SrGaAlSe4 (space group P4/nbm) | r2SCAN+rVV10 | dE_g/dP: -6.4 meV/GPa | calculated dE_g/d ln V: 0.23 eV | calculated volume deformation potential of the minimum direct band gap: -0.46 eV | bulk modulus under hydrostatic loading: 35.2 GPa
tetragonal LiCd$_2$GaSe$_4$ (space group No. 82) | r2SCAN+rVV10 | dE_g/dP: 67.8 meV/GPa | calculated dE_g/d ln V: -3.20 eV | calculated volume deformation potential of the minimum direct band gap: -3.20 eV | bulk modulus under hydrostatic loading: 47.3 GPa